Calculated properties

Crystal, Symmetry, Case, Functional, ΔE_f of the defect at midgap under optimal growth conditions for its formation [eV]
Ca3AlP3, #176, vanadium-for-Al substitution, "the study of a defect (r²SCAN, against HSE06's band edges)", 2.22